Simulation summary

r2SCAN shifted to the HSE06 gap run on cubic Cs2BaHgF6 [Fm-3m, #225] finished: refractive index at long wavelengths = 1.54, electronic permittivity = 2.37, refractive index at 589 nm = 1.55, Abbe number = 61, onset of direct absorption at 1 per μm = 5.71 eV, calculated onset above band gap = 0.54 eV